compound; space group; functional; result
WMoRh₂; Pmm2; r²SCAN; "unit-cell volume 58.19 Å³; number of formula units Z 1"
Cs2WO4; Fmm2; r²SCAN+rVV10; volume of the unit cell (28 atoms) 631.4 Å³
CaTa₂O₆; P4/mmm; SevenNet-l3i5 (machine-learned potential); conventional cell volume (9 atoms) 123.9 Å³
Sr₂CaO₃; Fddd; r²SCAN; unit cell volume (Z = 16) 1537 Å³